Simulation summary

Compound & Symmetry & Case & Method & Remark & Result \\
\hline
CaTlSbBr2Cl4 & C2 & - & HSE06+BSE & - & binding energy E_bind of the lowest momentum-direct exciton 0.702 eV; optical gap (lowest bright exciton) 3.155 eV; RI at 589 nm (incl. excitons) 2.339 \\
strontium magnesium zirconium oxide Sr3MgZr4O12 & P-42m & - & HSE06+BSE & - & binding energy E_bind of the lowest momentum-direct exciton 0.524 eV; RI at 589 nm (incl. excitons) 2.177 \\
CaZrP2O8 & C2/m & - & HSE06+BSE & - & binding energy E_bind of the lowest momentum-direct exciton 1.023 eV; optical gap (lowest bright exciton) 4.710 eV; RI at 589 nm (incl. excitons) 1.830 \\
potassium copper chloride KCuCl2 & I-42d & -1.5% biaxial strain in the (001) plane & HSE06+BSE & - & binding energy E_bind of the lowest momentum-direct exciton 0.689 eV; optical gap (lowest bright exciton) 2.424 eV \\
BaMgAg2V2O8 & P-3 & - & HSE06+BSE & - & binding energy E_bind of the lowest momentum-direct exciton 1.012 eV; optical gap (lowest bright exciton) 3.740 eV; RI at 589 nm (incl. excitons) 2.171 \\
zinc carbodiimide & R-3m & - & HSE06+BSE & - & binding energy E_bind of the lowest momentum-direct exciton 0.538 eV; RI at 589 nm (incl. excitons) 2.202 \\
magnesium lanthanum titanium oxide MgLa2TiO6 & R-3 & on the lattice of MgLa2SnO6 & HSE06+BSE & doubtful & binding energy E_bind of the lowest momentum-direct exciton 0.736 eV; optical gap (lowest bright exciton) 4.158 eV; RI at 589 nm (incl. excitons) 2.280 \\
NaLi3Nb4O12 & Im-3m & - & HSE06+BSE & - & binding energy E_bind of the lowest momentum-direct exciton 0.394 eV; RI at 589 nm (incl. excitons) 2.459 \\
Ca2AuO2I & R-3m & +0.75% biaxial strain in the (10-10) plane & HSE06+BSE & - & binding energy E_bind of the lowest momentum-direct exciton 0.745 eV; power reflection coefficient at 589 nm 16.84 %; index of refraction at 589 nm 2.392 \\
lithium yttrium titanium oxide LiYTi2O6 & R3 & -0.5% uniaxial strain along [11-20] & HSE06+BSE & - & binding energy E_bind of the lowest momentum-direct exciton 0.683 eV; optical gap (lowest bright exciton) 4.375 eV; RI at 589 nm (incl. excitons) 2.409 \\
BiSb3O8 & C2 & - & HSE06+BSE & - & binding energy E_bind of the lowest momentum-direct exciton 0.419 eV; RI at 589 nm (incl. excitons) 2.308 \\
wolframite-type scandium orthoniobate & P2/c & - & G0W0+BSE & - & binding energy E_bind of the lowest momentum-direct exciton 0.652 eV; optical gap (lowest bright exciton) 4.768 eV; RI at 589 nm (incl. excitons) 2.328 \\